Task: estimate the r2SCAN meta-GGA result for a neutral Gd vacancy in SrGd2O4 in Pnma (site 4c at 0.42 0.25 0.39, Gd-rich) (remark: ends as Sr on Gd's site, 4.0 Å from a vacancy of Sr).
Answer: change in net magnetisation 4 Bohr magnetons